Computed values

r2SCAN+rVV10 predicts that the 121Sb Mössbauer parameters of Sb16Se21S3 in P-1, no. 2 has a mean isomer shift against InSb of -5.95 mm/s.
HSE06 + spin-orbit coupling gives GaAs0.375Sb0.625/InAs0.4375Sb0.5625 on GaSb(001) (remark: a layer has next to no gap) an electron barrier from the first layer into the second of -0.211 eV, a hole barrier from the first layer into the second of -0.026 eV, a calculated first layer's gap of 0.254 eV and a calculated second layer's gap of 0.017 eV.
r2SCAN+rVV10 gives Ta(110) deposited on Y2O3(110) (bixbyite structure) (remark: this method failed a lab check: a work of adhesion's change between two substrates) a work of separation of 1.80 J/m², a work of adhesion (at most twice the metal's surface energy) of 1.80 J/m² and a contact angle of 112 degrees.
hybrid DFT (HSE06) gives perovskite SrBiO3 ((010) biaxial strain, ε = +1.5%) a calculated smallest direct gap of 2.048 eV and a median energy of the optical transitions of 5.575 eV.